First-principles data

AlAuAg₂F₆ (space group C2/m, No. 12) by r2SCAN → elastic modulus c46 -5.7 GPa